{"compound": "Cs2Pu2F7", "space_group": "Cmmm", "method": "r2SCAN+U", "net magnetization [μ_B/atom]": 1.00}
{"compound": "Sc2Rh4Pt2B", "space_group": "I4/mmm", "method": "r2SCAN", "elastic constant C11 [GPa]": 358, "elastic constant C12 [GPa]": 131, "elastic constant C13 [GPa]": 162, "elastic constant C33 [GPa]": 335, "elastic constant C44 [GPa]": 95.5, "elastic constant C66 [GPa]": 85.4}